DFT results

NiRh₂Zn₃ intermetallic (P3̄m1, trigonal)
functional: DFT-r2SCAN
remark: metallic, and in good metals electrons carry most of the heat
electronic contribution to the thermal conductivity at 300 K (Wiedemann–Franz law): 140 W/mK
Pugh's ratio B/G: 2.52
P-wave velocity VP: 5.36 km/s
transverse acoustic velocity: 2.73 km/s
average acoustic velocity: 3.06 km/s
ΘD: 389 K
κph,min: 1.1 W/mK

ScBC (P6₃/mmc, hexagonal)
functional: DFT-r2SCAN
remark: metallic, and in good metals electrons carry most of the heat
electronic contribution to the thermal conductivity at 300 K (Wiedemann–Franz law): 110 W/mK
Pugh's ratio B/G: 1.03
P-wave velocity VP: 11.2 km/s
transverse acoustic velocity: 7.32 km/s
average acoustic velocity: 8.03 km/s
ΘD: 1152 K
κph,min: 3.3 W/mK

hafnium antimonide HfSb (P2₁3, cubic)
functional: DFT-r2SCAN
remark: metallic, and in good metals electrons carry most of the heat
electronic contribution to the thermal conductivity at 300 K (Wiedemann–Franz law): 34 W/mK
Pugh's ratio B/G: 1.97
P-wave velocity VP: 4.17 km/s
transverse acoustic velocity: 2.30 km/s
average acoustic velocity: 2.56 km/s
ΘD: 271 K
κph,min: 0.62 W/mK

strontium titanium nitride SrTi₂N₃ (Immm, orthorhombic)
functional: DFT-r2SCAN
remark: metallic, and in good metals electrons carry most of the heat
electronic contribution to the thermal conductivity at 300 K (Wiedemann–Franz law): 16 W/mK
Pugh's ratio B/G: 1.68
P-wave velocity VP: 8.00 km/s
transverse acoustic velocity: 4.61 km/s
average acoustic velocity: 5.12 km/s
ΘD: 656 K
κph,min: 1.8 W/mK

hafnium boride HfB (Cmcm, orthorhombic)
functional: DFT-r2SCAN
remark: metallic, and in good metals electrons carry most of the heat
electronic contribution to the thermal conductivity at 300 K (Wiedemann–Franz law): 42 W/mK
Pugh's ratio B/G: 1.15
P-wave velocity VP: 6.00 km/s
transverse acoustic velocity: 3.80 km/s
average acoustic velocity: 4.18 km/s
ΘD: 531 K
κph,min: 1.4 W/mK

barium palladium germanide Ba₂PdGe (R3m, rhombohedral)
functional: r2SCAN+rVV10
remark: metallic, and in good metals electrons carry most of the heat
charge-carrier thermal conductivity LσT at 300 K calculated with r²SCAN: 14 W/mK
Pugh's ratio B/G: 3.00
P-wave velocity VP: 2.30 km/s
transverse acoustic velocity: 1.10 km/s
average acoustic velocity: 1.24 km/s
ΘD: 110 K
κph,min: 0.22 W/mK

SrPdIn intermetallic (Pnma, orthorhombic)
functional: DFT-r2SCAN
remark: metallic, and in good metals electrons carry most of the heat
electronic contribution to the thermal conductivity at 300 K (Wiedemann–Franz law): 29 W/mK
Pugh's ratio B/G: 2.48
P-wave velocity VP: 3.60 km/s
transverse acoustic velocity: 1.84 km/s
average acoustic velocity: 2.06 km/s
ΘD: 210 K
κph,min: 0.48 W/mK

CrAu₄ intermetallic (I4/m, tetragonal)
functional: DFT-r2SCAN
remark: metallic, and in good metals electrons carry most of the heat
PBEsol Wiedemann-Franz electronic thermal conductivity κel at 300 K: 92 W/mK
Pugh's ratio B/G: 3.86
P-wave velocity VP: 3.44 km/s
transverse acoustic velocity: 1.51 km/s
average acoustic velocity: 1.70 km/s
ΘD: 197 K
κph,min: 0.54 W/mK

Ca₂Sn₂AsP (P4mm, tetragonal)
functional: r2SCAN+rVV10
remark: metallic, and in good metals electrons carry most of the heat
charge-carrier thermal conductivity LσT at 300 K calculated with r²SCAN: 23 W/mK
Pugh's ratio B/G: 1.70
P-wave velocity VP: 4.50 km/s
transverse acoustic velocity: 2.59 km/s
average acoustic velocity: 2.87 km/s
ΘD: 289 K
κph,min: 0.61 W/mK

TiPdAu₂ intermetallic (Pmmn, orthorhombic)
functional: DFT-r2SCAN
remark: metallic, and in good metals electrons carry most of the heat
electronic contribution to the thermal conductivity at 300 K (Wiedemann–Franz law): 30 W/mK
Pugh's ratio B/G: 2.88
P-wave velocity VP: 4.24 km/s
transverse acoustic velocity: 2.07 km/s
average acoustic velocity: 2.32 km/s
ΘD: 274 K
κph,min: 0.73 W/mK

ruthenium gallium germanide Ru₂GaGe (P4/mmm, tetragonal)
functional: DFT-r2SCAN
remark: metallic, and in good metals electrons carry most of the heat
PBEsol Wiedemann-Franz electronic thermal conductivity κel at 300 K: 59 W/mK
Pugh's ratio B/G: 2.85
P-wave velocity VP: 5.61 km/s
transverse acoustic velocity: 2.74 km/s
average acoustic velocity: 3.08 km/s
ΘD: 385 K
κph,min: 1.1 W/mK

Pt₇Al intermetallic (Fm3̄m, cubic)
functional: DFT-r2SCAN
remark: metallic, and in good metals electrons carry most of the heat
electronic contribution to the thermal conductivity at 300 K (Wiedemann–Franz law): 41 W/mK
Pugh's ratio B/G: 3.85
P-wave velocity VP: 4.25 km/s
transverse acoustic velocity: 1.87 km/s
average acoustic velocity: 2.11 km/s
ΘD: 254 K
κph,min: 0.73 W/mK

Pt₃Zn₅ intermetallic (Cmmm, orthorhombic)
functional: DFT-r2SCAN
remark: metallic, and in good metals electrons carry most of the heat
electronic contribution to the thermal conductivity at 300 K (Wiedemann–Franz law): 69 W/mK
Pugh's ratio B/G: 2.99
P-wave velocity VP: 4.28 km/s
transverse acoustic velocity: 2.06 km/s
average acoustic velocity: 2.32 km/s
ΘD: 285 K
κph,min: 0.80 W/mK

titanium oxide Ti₆O (P3̄1c, trigonal), temp. 300 K
functional: DFT-r2SCAN
remark: metallic, and in good metals electrons carry most of the heat; the lattice part leaves out scattering by electrons, so may be too high
electronic contribution to the thermal conductivity at 300 K (Wiedemann–Franz law): 7.7 W/mK
κph: 11 W/mK
isotopically pure lattice thermal conductivity: 12 W/mK
lattice thermal conductivity including grain-boundary scattering (100 nm grains): 8.0 W/mK
phonon thermal diffusivity Dph: 4.7 mm²/s
CV/V: 2.37 MJ/(m³ K)
mode-heat-capacity-weighted average anharmonic linewidth as a percentage of frequency: 0.62
expt.: Ti6O (phase not stated): thermal conductivity = 4.39 W/(m K) (300 to 1100 K)

YMgCu₄ intermetallic (F4̄3m, cubic)
functional: DFT-r2SCAN
remark: metallic, and in good metals electrons carry most of the heat
electronic contribution to the thermal conductivity at 300 K (Wiedemann–Franz law): 55 W/mK
Pugh's ratio B/G: 2.09
P-wave velocity VP: 5.04 km/s
transverse acoustic velocity: 2.73 km/s
average acoustic velocity: 3.04 km/s
ΘD: 364 K
κph,min: 0.95 W/mK

Sc3P2S (P-3m1)
functional: DFT-r2SCAN
remark: metallic, and in good metals electrons carry most of the heat
electronic contribution to the thermal conductivity at 300 K (Wiedemann–Franz law): 48 W/mK
Pugh's ratio B/G: 1.40
P-wave velocity VP: 7.60 km/s
transverse acoustic velocity: 4.59 km/s
average acoustic velocity: 5.08 km/s
ΘD: 572 K
κph,min: 1.3 W/mK